Formula  Space group  Method  Result
La2CuAsS5  Cmc21, No. 36  r2SCAN  shortest Cu–S distance 2.26 Å; shortest As–S distance 2.45 Å; shortest La–S distance 2.92 Å
RaCa(BO3)F  Cm, No. 8  r2SCAN  shortest B–O distance 1.38 Å; shortest Ca–F distance 2.23 Å; shortest Ra–O distance 2.77 Å
TbCrO3  Pnma  r2SCAN+U  shortest Cr–O distance 1.98 Å; shortest Tb–O distance 2.25 Å
La12Si6Bi  Im-3, No. 204  r2SCAN  nearest-neighbour spacing d(Si–Si) 2.34 Å; shortest La–Si distance 2.99 Å; shortest La–Bi distance 3.72 Å
PdTcF6  R-3, No. 148  r2SCAN  shortest Tc–F distance 1.94 Å; shortest Pd–F distance 2.17 Å
Sr3Rh3P2  Pnma, No. 62  r2SCAN  shortest Rh–P distance 2.37 Å; shortest Sr–Rh distance 2.76 Å
La6As2TeSe3  C2/m, No. 12  r2SCAN+rVV10  shortest La–Se distance 3.00 Å; shortest La–As distance 3.02 Å; shortest La–Te distance 3.18 Å
Ca2Pd3CuSi4  P-4m2, No. 115  r2SCAN  shortest Cu–Si distance 2.43 Å; shortest Pd–Si distance 2.43 Å; shortest Ca–Si distance 3.17 Å
Ra2SiPo2S2  P21/m, No. 11  r2SCAN+rVV10  shortest Si–S distance 2.13 Å; shortest Si–Po distance 2.62 Å; shortest Ra–S distance 3.28 Å
CdIn2Se3S  P1, No. 1  r2SCAN+rVV10  shortest In–S distance 2.48 Å; shortest Cd–S distance 2.55 Å; shortest In–Se distance 2.59 Å
SnReO4Cl  Pmn21  r2SCAN+rVV10  shortest Re–O distance 1.71 Å; shortest Sn–O distance 2.25 Å; shortest Sn–Cl distance 2.59 Å
Nd10S19  P42/n, No. 86  r2SCAN  nearest-neighbour spacing d(S–S) 2.14 Å; shortest Nd–S distance 2.86 Å
CsInSnBr4  I4mm, No. 107  r2SCAN+rVV10  shortest Sn–Br distance 2.74 Å; shortest In–Br distance 2.88 Å; shortest Cs–Br distance 3.45 Å
(H3O)I·2H2O  Cc, No. 9  r2SCAN+rVV10  shortest O–H distance 0.98 Å; shortest H–I distance 2.41 Å
Li4P4O8N4H4·4H2O  P-1, No. 2  r2SCAN  shortest O–H distance 0.98 Å; shortest N–H distance 1.02 Å; shortest P–O distance 1.50 Å; shortest Li–O distance 1.90 Å
Pb3GeSe4  R3m  r2SCAN+rVV10  shortest Ge–Se distance 2.58 Å; shortest Pb–Se distance 3.02 Å
Sr2Cu2In  Cmmm, No. 65  r2SCAN  nearest-neighbour spacing d(Cu–Cu) 2.48 Å; shortest Cu–In distance 3.02 Å; shortest Sr–Cu distance 3.17 Å
CaPt2InGe  P4/nmm, No. 129  r2SCAN  shortest Pt–Ge distance 2.42 Å; shortest Pt–In distance 2.76 Å; shortest Ca–Pt distance 3.26 Å
ZrIr  Cmcm, No. 63  r2SCAN  shortest Zr–Ir distance 2.71 Å
Na2LiRhO4  P2/m  r2SCAN  shortest Rh–O distance 1.89 Å; shortest Li–O distance 2.07 Å; shortest Na–O distance 2.26 Å
Sr3Au9Ge2  Pnnm, No. 58  r2SCAN  shortest Au–Ge distance 2.54 Å; nearest-neighbour spacing d(Au–Au) 2.81 Å; shortest Sr–Au distance 3.12 Å
YScCo2Al  Imm2, No. 44  r2SCAN  nearest-neighbour spacing d(Co–Co) 2.26 Å; shortest Co–Al distance 2.52 Å; shortest Y–Co distance 2.80 Å; shortest Sc–Co distance 2.84 Å
Cs2NaMo3F12  R-3m, No. 166  r2SCAN+U  shortest Mo–F distance 2.02 Å; shortest Na–F distance 2.28 Å; shortest Cs–F distance 3.10 Å
Tl2Ce2MnSe6  C2/m  r2SCAN+rVV10  shortest Mn–Se distance 2.71 Å; shortest Ce–Se distance 2.85 Å; shortest Tl–Se distance 3.25 Å